Calculated properties

At the HSE06+SOC level, electrons in orthorhombic MgHg2Se3 [No. 44] shows a peak thermoelectric power factor per relaxation time at 300 K of 1.2 ×10¹⁰ W/(m K² s), a peak thermoelectric power factor per relaxation time at 600 K of 3.2 ×10¹⁰ W/(m K² s) and a peak thermoelectric power factor per relaxation time at 900 K of 5.8 ×10¹⁰ W/(m K² s). According to HSE06+SOC, electrons in triclinic NbS2Br2 [No. 2] has a peak thermoelectric power factor per relaxation time at 300 K of 9.0 ×10¹⁰ W/(m K² s), a peak thermoelectric power factor per relaxation time at 600 K of 16 ×10¹⁰ W/(m K² s) and a peak thermoelectric power factor per relaxation time at 900 K of 21 ×10¹⁰ W/(m K² s). According to r²SCAN+SOC, electrons in In2Te5 [C2/m] (remark: The undoped crystal's own electrons and holes change the coefficient by 10 μV/K or more up to 10¹⁸ per cm³ at 900 K, and the second set's often at heavier doping and lower temperature too. Those values hang on the gap, and on giving electrons and holes the same relaxation time. r2SCAN usually makes a gap too narrow) has a peak thermoelectric power factor per relaxation time at 300 K of 5.2 ×10¹⁰ W/(m K² s), a peak thermoelectric power factor per relaxation time at 600 K of 17 ×10¹⁰ W/(m K² s) and a peak thermoelectric power factor per relaxation time at 900 K of 31 ×10¹⁰ W/(m K² s). According to HSE06+SOC, electrons in La2Zr2O5Se2 [I4/mmm] has a (S²σ/τ)_max at T = 300 K subject to abs(S) ≥ 100 μV/K of 6.6 ×10¹⁰ W/(m K² s). According to HSE06+SOC, electrons in triclinic SiAsS [No. 2] has a peak thermoelectric power factor per relaxation time at 300 K of 9.3 ×10¹⁰ W/(m K² s), a peak thermoelectric power factor per relaxation time at 600 K of 23 ×10¹⁰ W/(m K² s) and a peak thermoelectric power factor per relaxation time at 900 K of 43 ×10¹⁰ W/(m K² s). At the r²SCAN+SOC level, holes in orthorhombic LiTiO(PO4) shows a peak thermoelectric power factor per relaxation time at 300 K of 13 ×10¹⁰ W/(m K² s), a peak thermoelectric power factor per relaxation time at 600 K of 21 ×10¹⁰ W/(m K² s) and a peak thermoelectric power factor per relaxation time at 900 K of 23 ×10¹⁰ W/(m K² s). At the r²SCAN+SOC level, electrons in AuP [Imma] (remark: The undoped crystal's own electrons and holes change the coefficient by 10 μV/K or more up to 10¹⁸ per cm³ at 900 K, and the second set's often at heavier doping and lower temperature too. Those values hang on the gap, and on giving electrons and holes the same relaxation time. r2SCAN usually makes a gap too narrow. HSE06 gives these bands a gap of 1.19 eV) shows a (S²σ/τ)_max at T = 300 K subject to abs(S) ≥ 100 μV/K of 4.4 ×10¹⁰ W/(m K² s), a (S²σ/τ)_max at T = 600 K subject to abs(S) ≥ 100 μV/K of 15 ×10¹⁰ W/(m K² s) and a (S²σ/τ)_max at T = 900 K subject to abs(S) ≥ 100 μV/K of 44 ×10¹⁰ W/(m K² s). At the r²SCAN+SOC level, electrons in Ca3SbAs [Pmmn] (remark: The undoped crystal's own electrons and holes change the coefficient by 10 μV/K or more up to 10¹⁸ per cm³ at 900 K, and the second set's often at heavier doping and lower temperature too. Those values hang on the gap, and on giving electrons and holes the same relaxation time. r2SCAN usually makes a gap too narrow. HSE06 gives these bands a gap of 1.19 eV) shows a peak thermoelectric power factor per relaxation time at 300 K of 15 ×10¹⁰ W/(m K² s), a peak thermoelectric power factor per relaxation time at 600 K of 36 ×10¹⁰ W/(m K² s) and a peak thermoelectric power factor per relaxation time at 900 K of 52 ×10¹⁰ W/(m K² s). According to HSE06+SOC, electrons in monoclinic Ti3O5(OH)2 [No. 12] has a peak thermoelectric power factor per relaxation time at 300 K of 9.9 ×10¹⁰ W/(m K² s), a peak thermoelectric power factor per relaxation time at 600 K of 16 ×10¹⁰ W/(m K² s) and a peak thermoelectric power factor per relaxation time at 900 K of 19 ×10¹⁰ W/(m K² s). At the r²SCAN+SOC level, electrons in cubic ordered Mg0.75Hg0.25Se [No. 215] shows a peak thermoelectric power factor per relaxation time at 300 K of 1.7 ×10¹⁰ W/(m K² s), a peak thermoelectric power factor per relaxation time at 600 K of 5.7 ×10¹⁰ W/(m K² s) and a peak thermoelectric power factor per relaxation time at 900 K of 12 ×10¹⁰ W/(m K² s). According to r²SCAN+SOC, electrons in rhombohedral NaTlO2 [No. 166] (remark: The undoped crystal's own electrons and holes change the coefficient by 10 μV/K or more up to 10¹⁸ per cm³ at 900 K, and the second set's often at heavier doping and lower temperature too. Those values hang on the gap, and on giving electrons and holes the same relaxation time. r2SCAN usually makes a gap too narrow. HSE06 gives these bands a gap of 1.80 eV) has a peak thermoelectric power factor per relaxation time at 300 K of 2.1 ×10¹⁰ W/(m K² s), a peak thermoelectric power factor per relaxation time at 600 K of 5.7 ×10¹⁰ W/(m K² s) and a peak thermoelectric power factor per relaxation time at 900 K of 10 ×10¹⁰ W/(m K² s). At the HSE06+SOC level, electrons in tetragonal Pd2OF2 [No. 141] shows a peak thermoelectric power factor per relaxation time at 300 K of 16 ×10¹⁰ W/(m K² s), a peak thermoelectric power factor per relaxation time at 600 K of 32 ×10¹⁰ W/(m K² s) and a peak thermoelectric power factor per relaxation time at 900 K of 39 ×10¹⁰ W/(m K² s). According to r²SCAN+SOC, holes in MoTe4Br [P-1] (remark: The undoped crystal's own electrons and holes change the coefficient by 10 μV/K or more up to 10¹⁹ per cm³ at 900 K, and the second set's often at heavier doping and lower temperature too. Those values, of which some even have their sign reversed, hang on the gap, and on giving electrons and holes the same relaxation time. r2SCAN usually makes a gap too narrow. HSE06 gives these bands a gap of 1.29 eV) has a peak thermoelectric power factor per relaxation time at 300 K of 11 ×10¹⁰ W/(m K² s), a peak thermoelectric power factor per relaxation time at 600 K of 17 ×10¹⁰ W/(m K² s) and a peak thermoelectric power factor per relaxation time at 900 K of 21 ×10¹⁰ W/(m K² s). At the HSE06+SOC level, electrons in monoclinic AgAlP2S6 [No. 5] shows a (S²σ/τ)_max at T = 300 K subject to abs(S) ≥ 100 μV/K of 2.6 ×10¹⁰ W/(m K² s) and a (S²σ/τ)_max at T = 600 K subject to abs(S) ≥ 100 μV/K of 7.6 ×10¹⁰ W/(m K² s). According to HSE06+SOC, holes in tetragonal K2La2Ti3O10 [No. 139] has a peak thermoelectric power factor per relaxation time at 300 K of 21 ×10¹⁰ W/(m K² s), a peak thermoelectric power factor per relaxation time at 600 K of 37 ×10¹⁰ W/(m K² s) and a peak thermoelectric power factor per relaxation time at 900 K of 45 ×10¹⁰ W/(m K² s). At the r²SCAN+SOC level, holes in monoclinic YScGe2O7 [No. 5] shows a peak thermoelectric power factor per relaxation time at 300 K of 10 ×10¹⁰ W/(m K² s), a peak thermoelectric power factor per relaxation time at 600 K of 18 ×10¹⁰ W/(m K² s) and a peak thermoelectric power factor per relaxation time at 900 K of 20 ×10¹⁰ W/(m K² s). According to HSE06+SOC, holes in Cu2ZnSiSe4 [I-42m] has a peak thermoelectric power factor per relaxation time at 300 K of 12 ×10¹⁰ W/(m K² s), a peak thermoelectric power factor per relaxation time at 600 K of 42 ×10¹⁰ W/(m K² s) and a peak thermoelectric power factor per relaxation time at 900 K of 75 ×10¹⁰ W/(m K² s). According to HSE06+SOC, holes in monoclinic BaGa2O4 [No. 9] (remark: The holes are so heavy that they may hop rather than move in bands, which the calculation assumes) has a peak thermoelectric power factor per relaxation time at 300 K of 9.9 ×10¹⁰ W/(m K² s), a peak thermoelectric power factor per relaxation time at 600 K of 12 ×10¹⁰ W/(m K² s) and a peak thermoelectric power factor per relaxation time at 900 K of 12 ×10¹⁰ W/(m K² s). At the r²SCAN+SOC level, holes in ZnIn2Se3S [P1] shows a peak thermoelectric power factor per relaxation time at 300 K of 9.5 ×10¹⁰ W/(m K² s), a peak thermoelectric power factor per relaxation time at 600 K of 31 ×10¹⁰ W/(m K² s) and a peak thermoelectric power factor per relaxation time at 900 K of 53 ×10¹⁰ W/(m K² s). According to r²SCAN+SOC, electrons in orthorhombic Cu2MoO4 [No. 70] has a peak thermoelectric power factor per relaxation time at 300 K of 14 ×10¹⁰ W/(m K² s), a peak thermoelectric power factor per relaxation time at 600 K of 25 ×10¹⁰ W/(m K² s) and a peak thermoelectric power factor per relaxation time at 900 K of 27 ×10¹⁰ W/(m K² s). According to r²SCAN+SOC, holes in monoclinic Au2AsP2 [No. 12] (remark: The undoped crystal's own electrons and holes change the coefficient by 10 μV/K or more up to 10²⁰ per cm³ at 300 K, up to 10²⁰ at 600 K and up to 10²⁰ at 900 K, and the second set's often at heavier doping and lower temperature too. Those values, of which some even have their sign reversed, hang on the overlap, and on giving electrons and holes the same relaxation time. r2SCAN can close a real gap. HSE06 gives these bands no gap) has a (S²σ/τ)_max at T = 900 K subject to abs(S) ≥ 100 μV/K of 31 ×10¹⁰ W/(m K² s). At the r²SCAN+SOC level, electrons in trigonal LaHfTaO6 [No. 163] shows a peak thermoelectric power factor per relaxation time at 300 K of 15 ×10¹⁰ W/(m K² s), a peak thermoelectric power factor per relaxation time at 600 K of 20 ×10¹⁰ W/(m K² s) and a peak thermoelectric power factor per relaxation time at 900 K of 19 ×10¹⁰ W/(m K² s). According to HSE06+SOC, holes in orthorhombic CaAgVO4 [No. 62] has a peak thermoelectric power factor per relaxation time at 300 K of 23 ×10¹⁰ W/(m K² s), a peak thermoelectric power factor per relaxation time at 600 K of 41 ×10¹⁰ W/(m K² s) and a peak thermoelectric power factor per relaxation time at 900 K of 49 ×10¹⁰ W/(m K² s). At the r²SCAN+SOC level, electrons in tetragonal ZrSiSe [No. 129] (remark: The undoped crystal's own electrons and holes change the coefficient by 10 μV/K or more up to 10²⁰ per cm³ at 300 K, up to 10²¹ at 600 K and up to 10²¹ at 900 K, and the second set's often at heavier doping and lower temperature too. Those values, of which some even have their sign reversed, hang on the overlap, and on giving electrons and holes the same relaxation time. r2SCAN can close a real gap. HSE06 gives these bands no gap) shows a peak thermoelectric power factor per relaxation time at 600 K of 60 ×10¹⁰ W/(m K² s) and a peak thermoelectric power factor per relaxation time at 900 K of 48 ×10¹⁰ W/(m K² s).